1. Si4GeC3 [P-43m, cubic]: HSE06 hybrid DFT unit cell volume 100.8 Å³, number of atoms in the cell 8
2. La2SnO4 [P31]: r2SCAN+rVV10 unit-cell volume (21 atoms) 404.7 Å³
3. ordered Rb1.5KLi0.5As [R-3m, rhombohedral]: PET-OMat-S+D3(BJ) (machine-learned potential) unit-cell volume (hexagonal axes) 793.9 Å³, number of atoms in the cell 24
4. Cd4Se3S [P-43m]: Stillinger-Weber (force field) unit cell volume 215.6 Å³, number of formula units Z 1
5. In3Al2N2As3 [R3m, rhombohedral]: r2SCAN meta-GGA unit cell volume (hexagonal axes) 619.4 Å³, number of formula units Z 3, volume per atom 20.65 Å³
6. Pb2TiNbSe6 [P-3m1, trigonal]: DFT-LDA unit-cell volume (10 atoms) 232.8 Å³, volume per atom 23.28 Å³
7. SrMg6Zn4 [P-6m2]: r2SCAN meta-GGA cell volume (11 atoms) 232.6 Å³, volume per atom 21.15 Å³
8. ordered Zr0.5Ti0.5N [P4/mmm, tetragonal]: DFT-LDA volume of the conventional unit cell 42.06 Å³, number of atoms in the cell 4
9. Na3Pd4Sc3Te14 [R3m, rhombohedral]: r2SCAN+rVV10 volume of the conventional unit cell (hexagonal axes, 72 atoms) 1913 Å³
10. LaPd3O6 [C2/m]: r2SCAN meta-GGA cell volume V 293.8 Å³, number of atoms in the cell 20
11. Cs2MgSnTe4 [I-42m, tetragonal]: TPSS unit cell volume 648.9 Å³, number of formula units Z 2
12. Cs2Na2SeTe [P4mm, tetragonal]: PET-OMat-S (machine-learned potential) unit cell volume 229.0 Å³, number of formula units Z 1
13. KSnSb [P63mc, hexagonal]: MS2 volume of the conventional unit cell 217.2 Å³, number of atoms in the cell 6
14. Ti3Ni4In [P4/mmm, tetragonal]: r2SCAN meta-GGA cell volume V (Z = 1) 110.2 Å³, volume per atom 13.78 Å³
15. LaNiBi2 [P4/nmm, tetragonal]: r2SCAN meta-GGA unit cell volume (8 atoms) 210.7 Å³, volume per atom 26.34 Å³
16. Ba2GeO4 [Pnma, orthorhombic]: SevenNet-0 (machine-learned potential) cell volume V 496.9 Å³, number of atoms in the cell 28, volume per atom 17.75 Å³
17. C2H3CdCl2N3S [P21/c, monoclinic]: r2SCAN+rVV10 volume of the unit cell 684.5 Å³, number of atoms in the cell 48
18. PbCu2O2 [I41/amd, tetragonal]: MACE-MPA-0 (machine-learned potential) conventional cell volume 308.7 Å³, number of atoms in the cell 20
19. W2S3Te [Pm]: HSE06+D3(BJ) volume of the conventional unit cell 111.2 Å³, number of formula units Z 1, volume per atom 18.53 Å³
20. CsSb [P212121, orthorhombic]: r2SCAN+rVV10 unit cell volume 740.2 Å³, number of formula units Z 8
21. Pb2PtSeS2 [C2/c, monoclinic]: DFT (PBEsol) unit-cell volume 548.2 Å³, number of atoms in the cell 24
22. TaSi [Immm]: SevenNet-l3i5 (machine-learned potential) (remark: doubtful: it relaxed to a cell whose proportions differ from the given one's by over 8%) unit cell volume 131.1 Å³, number of formula units Z 4, volume per atom 16.39 Å³
23. LaNiRhSb2 [P4/nmm, tetragonal]: r2SCAN meta-GGA cell volume 209.0 Å³, number of atoms in the cell 10, volume per atom 20.90 Å³
24. CaPaPt2P2 [P-3m1, trigonal]: r2SCAN meta-GGA cell volume (Z = 1) 117.7 Å³
25. ZrVI6 [P-31m, trigonal]: r2SCAN+D3(BJ) (remark: not the ground state) unit cell volume 303.9 Å³, number of atoms in the cell 8
26. Al2B [Cmcm, orthorhombic]: r2SCAN meta-GGA unit-cell volume (Z = 4) 146.4 Å³, volume per atom 12.20 Å³
27. SnPtS2Se2 [Imm2, orthorhombic]: DFT (PBEsol) unit cell volume (24 atoms) 561.6 Å³
28. NiAuCu2Sn4 [P3m1, trigonal]: DFT (PBE) volume of the unit cell (Z = 1) 158.5 Å³
29. LiInF4 [R-3m]: DFT (PBE) cell volume (hexagonal axes) 218.9 Å³, number of formula units Z 3
30. Pb2O3 [P21/c, monoclinic]: DFT (PBEsol) cell volume V 309.4 Å³, number of formula units Z 4, volume per atom 15.47 Å³
31. NaCuMn2F8 [P-1, triclinic]: r2SCAN meta-GGA volume of the unit cell 148.1 Å³, number of formula units Z 1, volume per atom 12.34 Å³
32. FeCo2 [P-3m1, trigonal]: PET-OMat-S (machine-learned potential) conventional cell volume (3 atoms) 33.49 Å³